Simulation summary

1. Pd2In (Pnma): r2SCAN volume of the unit cell (12 atoms) 198.2 Å³
2. AgHg2GaSe4 (I-42m): r²SCANh unit-cell volume 432.0 Å³, number of formula units Z 2
3. AlB2As3 (I-4m2): r2SCAN cell volume 198.6 Å³, number of formula units Z 2, volume per atom 16.55 Å³
4. HVO2 (Cmcm): PET-OMat-S (machine-learned potential) volume of the conventional unit cell (Z = 4) 147.5 Å³